Calculated properties

We ran rigid-ion Morse (force field) on Mg7MnO8 (space group #123) and found that its cell volume V is 155.3 Å³ and its number of atoms in the cell is 16.

We ran DFT (PBEsol) on TiRhAl2 (space group P-6m2) and found that its cell volume V (4 atoms) is 60.21 Å³ and its volume per atom is 15.05 Å³.

When ScTiNi (space group #62) is calculated with r2SCAN+rVV10, the cell volume V (Z = 4) is 198.9 Å³ and the volume per atom is 16.57 Å³.

When NaSr3NbO6 (space group R-3c) is calculated with r2SCAN+rVV10, the cell volume V (hexagonal axes) is 948.4 Å³, the number of atoms in the cell is 66 and the volume per atom is 14.37 Å³.

When Gd2Co2BC3 (space group #1) is calculated with PET-OMat-S (machine-learned potential), the cell volume V is 102.4 Å³ and the number of atoms in the cell is 8.

When Al3As2Sb (space group #156) is calculated with SevenNet-l3i5 (machine-learned potential), the cell volume V is 155.4 Å³, the number of atoms in the cell is 6 and the volume per atom is 25.90 Å³.

When Fe6Ni3SiGe2 (space group #44) is calculated with DFT (r2SCAN), the cell volume V is 277.3 Å³ and the number of formula units Z is 2.

We ran DFT (r2SCAN) on CaFePdGe2 (space group #119) (remark: not the ground state) and found that its cell volume V (10 atoms) is 181.6 Å³.

When Ta3NbRu2 (space group #38) is calculated with MACE-MPA-0 (machine-learned potential), the cell volume V is 199.5 Å³ and the number of formula units Z is 2.

When BiCuSeO (space group #129) is calculated with DFT (LDA), the cell volume V (8 atoms) is 130.8 Å³ and the volume per atom is 16.36 Å³.

When YAu5Al2 (space group #139) is calculated with DFT (r2SCAN), the cell volume V (16 atoms) is 287.9 Å³ and the volume per atom is 18.00 Å³.

We ran rev-vdW-DF2 on VSn3S7Te (space group P3m1) and found that its cell volume V is 272.3 Å³ and its number of formula units Z is 1.

We ran DFT (PBEsol) on Ti4MnCu (space group P4/mmm) and found that its cell volume V is 86.45 Å³ and its number of formula units Z is 1.

We ran DFT (r2SCAN) on half-Heusler TiNiGe and found that its cell volume V is 177.4 Å³ and its number of atoms in the cell is 12.

When W2Mo2NbCrC6 (space group #8) is calculated with DFT (r2SCAN), the cell volume V (24 atoms) is 246.3 Å³.

When CsI3 (space group #62) is calculated with DFT (PBEsol), the cell volume V is 744.0 Å³ and the number of formula units Z is 4.